| formula | symmetry | functional | result |
|---|---|---|---|
| Ba$_{4}$BiI$_{5}$ (barium bismuth iodide) | Immm, orthorhombic | PET-OMat-S+D3(BJ) (machine-learned potential) | cell volume (Z = 2) 966.9 Å³ |
| Rb$_{2}$CoMnBr$_{6}$ (rubidium cobalt manganese bromide) | P$\bar{1}$, triclinic | r2SCAN+U+rVV10 | unit cell volume 287.7 Å³; number of formula units Z 1 |
| ZrN (zirconium nitride) | P$\bar{6}$2m, hexagonal | DFT-PBEsol | cell volume 77.32 Å³; number of atoms in the cell 6 |
| ordered Ba$_{0.5}$Ca$_{0.5}$O | Pmma, orthorhombic | PET-OMat-S+D3(BJ) (machine-learned potential) | cell volume (8 atoms) 142.3 Å³; volume per atom 17.78 Å³ |
| ZrCu2Ga | Fm-3m | rev-vdW-DF2 | cell volume V (16 atoms) 238.1 Å³ |
| Zr$_{3}$SiAs | Cmcm, orthorhombic | DFT (r2SCAN) | volume of the unit cell (20 atoms) 418.7 Å³; volume per atom 20.94 Å³ |
| BiCdO$_{3}$ (bismuth cadmium oxide) | R3, rhombohedral | DFT (r2SCAN) | unit-cell volume (hexagonal axes) 432.3 Å³; number of formula units Z 6 |
| BaIrO$_{5}$ (barium iridium oxide) | P$\bar{1}$, triclinic | DFT (r2SCAN) | unit cell volume (14 atoms) 193.9 Å³; volume per atom 13.85 Å³ |